Calculated properties

GGA-PBEsol gives Rh7Sn [Fm-3m] a volume of the unit cell (Z = 4) of 453.4 Å³. r2SCAN meta-GGA predicts that Cu4Sn2Se3STe2 [P1] has a volume of the unit cell of 292.4 Å³ and a number of formula units Z of 1. SevenNet-l3i5 (machine-learned potential) gives SrMgGa2 [R3m] a volume of the unit cell (hexagonal axes) of 318.6 Å³ and a number of formula units Z of 3. r2SCAN meta-GGA predicts that Ce3Pd5Si [Imma] has a volume of the unit cell of 731.5 Å³ and a number of formula units Z of 4. r2SCAN-L predicts that NiCu12Ga3 [P6_3/mmc] has a volume of the unit cell (32 atoms) of 386.6 Å³. PET-OMat-S (machine-learned potential) predicts that rhombohedral CdSnO3 has a volume of the unit cell (hexagonal axes) of 408.4 Å³ and a number of atoms in the cell of 30. r2SCAN+rVV10 predicts that PmY2In3Te6 [C2/m] has a volume of the unit cell (Z = 2) of 807.8 Å³ and a volume per atom of 33.66 Å³. r2SCAN meta-GGA gives PbPtF6 [R-3m] a volume of the unit cell (hexagonal axes) of 326.9 Å³, a number of formula units Z of 3 and a volume per atom of 13.62 Å³. GGA-PBE predicts that hexagonal WC [P-6m2] has a volume of the unit cell (Z = 1) of 21.10 Å³ and a volume per atom of 10.55 Å³. r2SCAN+SOC gives UGe3 [Pm-3m] a volume of the unit cell (Z = 1) of 73.42 Å³. r2SCAN meta-GGA predicts that Na6AsBi [P-6m2] has a volume of the unit cell (Z = 1) of 221.8 Å³ and a volume per atom of 27.73 Å³. DFT-LDA predicts that KYAl8 [C2/m] has a volume of the unit cell (Z = 2) of 406.3 Å³.